At the DFT (r2SCAN) level, Heusler Co2NbAl (Fm-3m) shows a lead of parallel spins with both orders on one structure of 127.2 meV per magnetic atom, a change of the lead of parallel spins for each 1% more volume of -3.13 meV per magnetic atom, a size of the moments with parallel spins over that in the opposed order of 0.92 and an excess volume of parallel spins over the opposed order of -0.96 %.